PBEsol predicts that Ni1 S1 [#225] has a total magnetic moment of 0.00 μB/formula unit.

r2SCAN gives RhSbTe [Pmn21] a net magnetic moment of 0.00 μB/formula unit.

PBEsol gives anti-ThCr2Si2-type Gd$_2$BiO$_2$ (remark: other calculations of this phase find no net moment) a total magnetic moment of 13.96 μB per formula unit.

PBE predicts that Ag2 Au1 Ti1 [#123] (remark: another spin order may be lower) has a net moment of 1.05 μB/formula unit.

PBEsol predicts that Co3 Cu2 [#12] (remark: another spin order may be lower) has a total magnetic moment of 4.85 μB/formula unit.

r2SCAN predicts that LuTa2VB8 [P6/mmm] has a magnetic moment of 0.00 μB/formula unit.

r2SCAN predicts that Cs1 Cu3 P2 [#194] has a magnetic moment of 0.00 μB/formula unit.

r2SCAN predicts that Ba1 C4 O4 [#12] has a magnetic moment of 0.00 μB/formula unit.